{"formula": "Mo3Ge", "sg": "P63/mmc", "xc": "r2SCAN", "conventional cell volume (Z = 2) [Å³]": 121.9}
{"formula": "Y₄AsTe₃", "sg": "I4/mmm", "xc": "r2SCAN", "unit-cell volume (16 atoms) [Å³]": 452.3, "volume per atom [Å³]": 28.27}